## BaAg(SO4)2 in P-1
r2SCAN results
elastic constant (C44): 24.7 GPa
elastic constant (C55): 31.5 GPa
elastic constant (C66): 27.0 GPa
elastic constant (C14): -13.4 GPa
elastic constant (C15): 2.9 GPa
elastic constant (C16): 2.3 GPa

## AuS in C2/m
r2SCAN+rVV10 results
elastic constant (C46): 2.9 GPa

## C23H30O9 in P1
r2SCAN+rVV10 results
elastic constant (C44): 5.7 GPa
elastic constant (C55): 5.9 GPa
elastic constant (C66): 3.5 GPa
elastic constant (C14): -1.4 GPa
elastic constant (C15): 1.6 GPa
elastic constant (C16): -3.5 GPa

## C26H20N4O18Tb2 in P-1
r2SCAN+rVV10 results
elastic constant (C44): 10.0 GPa
elastic constant (C55): 9.3 GPa
elastic constant (C66): 10.1 GPa
elastic constant (C14): -1.3 GPa
elastic constant (C15): -2.4 GPa
elastic constant (C16): 4.1 GPa

## La4Rh7Sb6 in Im-3m
r2SCAN results
elastic constant (C11): 159 GPa
elastic constant (C12): 89.6 GPa
elastic constant (C44): 58.6 GPa

## ReP3 in Pnma
r2SCAN results
elastic constant (C11): 455 GPa
elastic constant (C12): 46.2 GPa
elastic constant (C13): 114 GPa
elastic constant (C22): 289 GPa
elastic constant (C23): 114 GPa
elastic constant (C33): 382 GPa

## MgMnPtO6 in P-31c
r2SCAN results
elastic constant (C11): 356 GPa
elastic constant (C12): 123 GPa
elastic constant (C13): 149 GPa
elastic constant (C33): 272 GPa
elastic constant (C44): 125 GPa
elastic constant (C15): -26.6 GPa

## CsAgP2O6 in P2_1/c
r2SCAN results
elastic constant (C46): 3.4 GPa

## Ta2Nb3Au in P4/mmm
r2SCAN results
elastic constant (C11): 251 GPa
elastic constant (C12): 177 GPa
elastic constant (C13): 157 GPa
elastic constant (C33): 241 GPa
elastic constant (C44): 41.1 GPa
elastic constant (C66): 57.4 GPa

## LaFeZr2N4 in Cmcm
r2SCAN results
elastic constant (C44): 93.7 GPa
elastic constant (C55): 95.9 GPa
elastic constant (C66): 116 GPa

## PbFeO4 in P2/c
r2SCAN+U results
elastic constant (C46): -2.1 GPa

## ScNi2B4 in Immm
r2SCAN results
elastic constant (C11): 486 GPa
elastic constant (C12): 102 GPa
elastic constant (C13): 99.2 GPa
elastic constant (C22): 363 GPa
elastic constant (C23): 118 GPa
elastic constant (C33): 528 GPa

## Mg2CuIn in P63/mmc
r2SCAN results
elastic constant (C11): 120 GPa
elastic constant (C12): 68.1 GPa
elastic constant (C13): 19.9 GPa
elastic constant (C33): 111 GPa
elastic constant (C44): 25.0 GPa

## CaY2Ag2Al7 in R-3m
r2SCAN results
elastic constant (C11): 161 GPa
elastic constant (C12): 37.9 GPa
elastic constant (C13): 47.5 GPa
elastic constant (C33): 169 GPa
elastic constant (C44): 54.9 GPa
elastic constant (C14): -3.4 GPa

## monoclinic CuF2
r2SCAN results
elastic constant (C46): -9.0 GPa

## Sn4TeSe2S in P2/m
r2SCAN+rVV10 results
elastic constant (C44): 49.4 GPa
elastic constant (C55): 49.7 GPa
elastic constant (C66): 33.6 GPa
elastic constant (C15): -23.1 GPa
elastic constant (C25): 21.8 GPa
elastic constant (C35): 0.5 GPa

## C14H11ClN2O in P-1
r2SCAN+rVV10 results
elastic constant (C45): 0.4 GPa
elastic constant (C46): 0.9 GPa
elastic constant (C56): 0.6 GPa

## Ti6GeSi2 in P-62m
r2SCAN results
elastic constant (C11): 270 GPa
elastic constant (C12): 91.8 GPa
elastic constant (C13): 100 GPa
elastic constant (C33): 195 GPa
elastic constant (C44): 99.7 GPa

## NaZnHP2O7 in P-1
r2SCAN results
elastic constant (C11): 112 GPa
elastic constant (C12): 60.0 GPa
elastic constant (C13): 26.9 GPa
elastic constant (C22): 126 GPa
elastic constant (C23): 38.6 GPa
elastic constant (C33): 112 GPa

## VRh6Ir in P4/mmm
r2SCAN results
elastic constant (C11): 534 GPa
elastic constant (C12): 132 GPa
elastic constant (C13): 211 GPa
elastic constant (C33): 451 GPa
elastic constant (C44): 197 GPa
elastic constant (C66): 124 GPa

## Ta4Ru in I4/m
r2SCAN results
elastic constant (C16): -5.2 GPa

## K2Nb3Cl9 in C2/m
r2SCAN+rVV10 results
elastic constant (C44): -0.3 GPa
elastic constant (C55): 9.2 GPa
elastic constant (C66): 6.0 GPa
elastic constant (C15): 2.6 GPa
elastic constant (C25): -1.5 GPa
elastic constant (C35): 1.0 GPa

## Ca2MnNb2O8 in C2/c
r2SCAN+U results
elastic constant (C44): 54.3 GPa
elastic constant (C55): 45.7 GPa
elastic constant (C66): 32.8 GPa
elastic constant (C15): 16.8 GPa
elastic constant (C25): -3.6 GPa
elastic constant (C35): 15.8 GPa

## Mg2Pd3Au3 in Pmmm
r2SCAN results
elastic constant (C11): 189 GPa
elastic constant (C12): 106 GPa
elastic constant (C13): 123 GPa
elastic constant (C22): 186 GPa
elastic constant (C23): 119 GPa
elastic constant (C33): 187 GPa

## NiSbS in Pmn2_1
r2SCAN results
elastic constant (C44): 55.1 GPa
elastic constant (C55): 42.0 GPa
elastic constant (C66): 40.8 GPa

## Co3Ni5 in Pmm2
r2SCAN results
elastic constant (C44): 78.9 GPa
elastic constant (C55): 61.3 GPa
elastic constant (C66): 71.0 GPa

## Ta2VO6 in C2/m
r2SCAN+U results
elastic constant (C44): 48.9 GPa
elastic constant (C55): 90.6 GPa
elastic constant (C66): 53.6 GPa
elastic constant (C15): 30.0 GPa
elastic constant (C25): -2.9 GPa
elastic constant (C35): -0.6 GPa

## BaInTaO5 in C2/c
r2SCAN results
remark: elastically unstable
elastic constant (C11): 135 GPa
elastic constant (C12): 70.5 GPa
elastic constant (C13): 74.6 GPa
elastic constant (C22): 195 GPa
elastic constant (C23): 87.1 GPa
elastic constant (C33): 223 GPa

## Ti3W in P2_1/m
r2SCAN results
elastic constant (C11): 178 GPa
elastic constant (C12): 114 GPa
elastic constant (C13): 103 GPa
elastic constant (C22): 221 GPa
elastic constant (C23): 103 GPa
elastic constant (C33): 202 GPa

## HfRu4Zn2Ge in P4/mmm
r2SCAN results
elastic constant (C11): 346 GPa
elastic constant (C12): 119 GPa
elastic constant (C13): 165 GPa
elastic constant (C33): 319 GPa
elastic constant (C44): 116 GPa
elastic constant (C66): 79.4 GPa

## TaV3Mo4 in Pmmm
r2SCAN results
elastic constant (C11): 384 GPa
elastic constant (C12): 165 GPa
elastic constant (C13): 157 GPa
elastic constant (C22): 317 GPa
elastic constant (C23): 220 GPa
elastic constant (C33): 339 GPa

## Sc4MoSi3 in I4/mcm
r2SCAN results
elastic constant (C11): 219 GPa
elastic constant (C12): 86.4 GPa
elastic constant (C13): 57.2 GPa
elastic constant (C33): 207 GPa
elastic constant (C44): 33.9 GPa
elastic constant (C66): 87.8 GPa